DFT results

Ti4Fe in I4/m
functional: r2SCAN meta-GGA
unit cell volume (Z = 2): 155.4 Å³

K4TlInCl6 in C2/m
functional: N12-SX
unit cell volume (Z = 2): 776.0 Å³

TaRh2 in P2_1/m
functional: DFT-LDA
unit cell volume (6 atoms): 87.07 Å³
volume per atom: 14.51 Å³

CdAsSe3 in R-3
functional: r2SCAN+D3(BJ)
unit cell volume (hexagonal axes, Z = 6): 772.3 Å³
volume per atom: 25.74 Å³